Calculated properties

r2SCAN+rVV10 predicts that amorphous In0.47Zn0.3Zr0.23O1.465 (remark: a learned potential made the glass; this method failed its lab check; its conductivities tend to be low) has an Allen-Feldman thermal conductivity at room temperature of 0.850 W/(m·K) and a thermal diffusivity D at room temperature of 0.334 mm²/s.

r2SCAN+rVV10 gives amorphous Ge15Se40Te45 (remark: a learned potential made the glass; this method failed its lab check; its conductivities tend to be low) an Allen-Feldman thermal conductivity at room temperature of 0.127 W/(m·K) and a thermal diffusivity D at room temperature of 0.106 mm²/s.

r2SCAN+rVV10 predicts that amorphous As16Se84 (remark: a learned potential made the glass; this method failed its lab check; its conductivities tend to be low) has an Allen-Feldman thermal conductivity at room temperature of 0.141 W/(m·K) and a thermal diffusivity D at room temperature of 0.108 mm²/s.

r2SCAN+rVV10 gives amorphous Ge35S50Te15 (remark: a learned potential made the glass; this method failed its lab check; its conductivities tend to be low) an Allen-Feldman thermal conductivity at room temperature of 0.187 W/(m·K) and a thermal diffusivity D at room temperature of 0.143 mm²/s.

r2SCAN+rVV10 gives amorphous HfOxNy (O:N = 51:49) (remark: a learned potential made the glass; this method failed its lab check; its conductivities tend to be low) an Allen-Feldman thermal conductivity at room temperature of 0.835 W/(m·K) and a thermal diffusivity D at room temperature of 0.340 mm²/s.

r2SCAN+rVV10 predicts that amorphous Sn56Zn23In21 oxide (remark: a learned potential made the glass; this method failed its lab check; its conductivities tend to be low) has an Allen-Feldman thermal conductivity at room temperature of 0.781 W/(m·K) and a thermal diffusivity D at room temperature of 0.314 mm²/s.

r2SCAN+rVV10 predicts that amorphous HfMgOxNy (Hf:Mg = 84:16, O:N = 51:49) (remark: a learned potential made the glass; this method failed its lab check; its conductivities tend to be low) has an Allen-Feldman thermal conductivity at room temperature of 0.785 W/(m·K) and a thermal diffusivity D at room temperature of 0.317 mm²/s.

r2SCAN+rVV10 gives amorphous Zn0.41Ga0.32In0.27O1.29 (remark: a learned potential made the glass; this method failed its lab check; its conductivities tend to be low) an Allen-Feldman thermal conductivity at room temperature of 0.772 W/(m·K) and a thermal diffusivity D at room temperature of 0.299 mm²/s.